Calculated properties

Formula	Space group	Method	Result
Tl3ScSb2Se6	C2/m	r²SCAN+rVV10	absolute value of eQV_zz/h at the antimony nucleus 17.8 MHz; maximum antimony nuclear quadrupole resonance (NQR) frequency 5.33 MHz
InNbTi	C2/m	r²SCAN	absolute value of eQV_zz/h at the niobium nucleus 68.9 MHz; maximum niobium nuclear quadrupole resonance (NQR) frequency 11.5 MHz; principal EFG component V$_{zz}$ at the In site -12.8 ×10²¹ V/m²; asymmetry parameter of the electric field gradient at In 0.08; absolute value of eQV_zz/h at the indium nucleus 239 MHz; maximum indium nuclear quadrupole resonance (NQR) frequency 39.8 MHz
GaCuPt	C2/m	r²SCAN	absolute value of eQV_zz/h at the gallium nucleus 26.5 MHz; maximum gallium nuclear quadrupole resonance (NQR) frequency 13.4 MHz
GaCu$_4$Ca	Cmmm	r²SCAN	absolute value of eQV_zz/h at the gallium nucleus 15.4 MHz; maximum gallium nuclear quadrupole resonance (NQR) frequency 7.72 MHz
Pt$_7$LaSb$_2$P$_2$	I4/mmm	r²SCAN	absolute value of eQV_zz/h at the antimony nucleus 236 MHz; maximum antimony nuclear quadrupole resonance (NQR) frequency 70.7 MHz; principal EFG component V$_{zz}$ at the P site -3.85 ×10²¹ V/m²; asymmetry parameter of the electric field gradient at P 0.00
NbBa$_3$NaS$_6$	R$\bar{3}$c	r²SCAN+rVV10	absolute value of eQV_zz/h at the barium nucleus 40.3 MHz; maximum barium nuclear quadrupole resonance (NQR) frequency 21.2 MHz; principal EFG component V$_{zz}$ at the Nb site -0.43 ×10²¹ V/m²; asymmetry parameter of the electric field gradient at Nb 0.00; absolute value of eQV_zz/h at the niobium nucleus 3.35 MHz; maximum niobium nuclear quadrupole resonance (NQR) frequency 0.559 MHz
BiCo$_2$Zr$_5$	I4/mcm	r²SCAN	absolute value of eQV_zz/h at the bismuth nucleus 136 MHz; maximum bismuth nuclear quadrupole resonance (NQR) frequency 22.7 MHz
Mg3CoCl8	R-3m	r²SCAN+U+rVV10	absolute value of eQV_zz/h at the cobalt nucleus 87.9 MHz; maximum cobalt nuclear quadrupole resonance (NQR) frequency 18.8 MHz
In$_3$IrRh$_2$Y$_3$	P$\bar{6}$2m	r²SCAN	absolute value of eQV_zz/h at the indium nucleus 56.2 MHz; maximum indium nuclear quadrupole resonance (NQR) frequency 8.66 MHz
In$_2$BiSe$_4$I	Pnma	r²SCAN+rVV10	absolute value of eQV_zz/h at the iodine nucleus 913 MHz; maximum iodine nuclear quadrupole resonance (NQR) frequency 270 MHz
SnFeMn$_6$N$_2$	P4/mmm	r²SCAN	absolute value of eQV_zz/h at the nitrogen nucleus 0.030 MHz; maximum nitrogen nuclear quadrupole resonance (NQR) frequency 0.023 MHz
Al$_3$TiSc$_2$	P6$_3$/mmc	r²SCAN	absolute value of eQV_zz/h at the titanium nucleus 10.9 MHz; maximum titanium nuclear quadrupole resonance (NQR) frequency 2.34 MHz; principal EFG component V$_{zz}$ at the Al site -2.53 ×10²¹ V/m²; asymmetry parameter of the electric field gradient at Al 0.64; absolute value of eQV_zz/h at the aluminum nucleus 8.95 MHz; maximum aluminum nuclear quadrupole resonance (NQR) frequency 2.51 MHz
RuK$_2$Br$_4$Cl$_2$	C2/m	r²SCAN+rVV10	absolute value of eQV_zz/h at the ruthenium nucleus 191 MHz; maximum ruthenium nuclear quadrupole resonance (NQR) frequency 57.2 MHz; principal EFG component V$_{zz}$ at the Br site 36.5 ×10²¹ V/m²; asymmetry parameter of the electric field gradient at Br 0.18; absolute value of eQV_zz/h at the bromine nucleus 273 MHz; maximum bromine nuclear quadrupole resonance (NQR) frequency 137 MHz
Cs4Cd2PbGe	Amm2	r²SCAN	absolute value of eQV_zz/h at the germanium nucleus 13.7 MHz; maximum germanium nuclear quadrupole resonance (NQR) frequency 2.28 MHz
AuNiMn	Imm2	r²SCAN	absolute value of eQV_zz/h at the nickel nucleus 12.4 MHz; maximum nickel nuclear quadrupole resonance (NQR) frequency 6.34 MHz
MnZn$_4$Te$_4$Se	I$\bar{4}$	r²SCAN+rVV10	absolute value of eQV_zz/h at the manganese nucleus 1.01 MHz; maximum manganese nuclear quadrupole resonance (NQR) frequency 0.303 MHz; principal EFG component V$_{zz}$ at the Te site -10.6 ×10²¹ V/m²; asymmetry parameter of the electric field gradient at Te 0.28; principal EFG component V$_{zz}$ at the Se site -0.60 ×10²¹ V/m²; asymmetry parameter of the electric field gradient at Se 0.00